Simulation summary

Q: What does DFT (PBEsol) give for BeMn$_{4}$Se$_{3}$Te$_{2}$ (Imm2) (remark: not the ground state)?
A: The cell volume is 498.7 Å³ and the number of formula units Z is 2.